Simulation summary

| formula | symmetry | functional | peak n-type ZT at 600 K with the lattice thermal conductivity scaled from 300 K |
|---|---|---|---|
| Ba5In4Te4S7 | Imm2, no. 44 | derived from AMSET without the carriers' screening of phonons (r2SCAN's bands fitted to HSE06's, with spin-orbit coupling), and from the phonons' Boltzmann equation (r2SCAN) | 0.194 |
| SbS2 | C2/m, no. 12 | derived from AMSET without the carriers' screening of phonons (r2SCAN's bands fitted to HSE06's, with spin-orbit coupling), and from the phonons' Boltzmann equation (r2SCAN+rVV10) | 0.401 |